Calculated properties

Task: estimate the derived from HSE06, and from the Bethe-Salpeter equation (on r²SCAN's bands, from G0W0's gap), with any spin-orbit correction result for B1 Nb1 O4 [#141].
Answer: spin-orbit-corrected transition energy of the lowest dipole-allowed exciton 3.87 eV